When ThPt6B2 (P-6m2) is calculated with r2SCAN, the unit-cell volume is 151.5 Å³, the number of atoms in the cell is 9 and the volume per atom is 16.83 Å³.
When monoclinic CoNb10Rh (C2/m) is calculated with PBEsol, the cell volume (Z = 2) is 396.1 Å³.
When orthorhombic TiW4 (Fmmm) is calculated with PBEsol, the unit cell volume (20 atoms) is 313.3 Å³ and the volume per atom is 15.66 Å³.
When tetragonal O4ScSr2 (I4/mmm) is calculated with r2SCAN, the unit cell volume is 209.6 Å³ and the number of atoms in the cell is 14.
When rhombohedral S8SnTi3 (R-3m) is calculated with rev-vdW-DF2, the unit cell volume (hexagonal axes, Z = 3) is 740.4 Å³ and the volume per atom is 20.57 Å³.
When HfMnSb2 (P-3m1) is calculated with PBEsol, the unit cell volume (Z = 1) is 85.48 Å³ and the volume per atom is 21.37 Å³.
We ran PET-OMat-S (machine-learned potential) on orthorhombic AsGa2In2P3 (Amm2) and found that its volume of the unit cell is 388.8 Å³, its number of atoms in the cell is 16 and its volume per atom is 24.30 Å³.
When rhombohedral IO3Rb (R3m) is calculated with SevenNet-l3i5 (machine-learned potential), the unit cell volume (hexagonal axes, Z = 3) is 297.9 Å³.